Simulation summary

Formula  Space group  System  Theory  Volumetric heat capacity at constant volume [MJ/(m³ K)]
monoclinic KLaP₄O₁₂  P2₁  at 300 K  r²SCAN  1.90
C2H13B11KNO  C2/m  at 300 K  r²SCAN+rVV10  1.62